DFT results

Crystal, Space group, Theory, Unit cell volume [Å³], Number of formula units Z, Volume per atom [Å³]
Bi2In3S7 (bismuth indium sulfide), Cmc2_1, r2SCAN+rVV10, 1177, 4, 24.52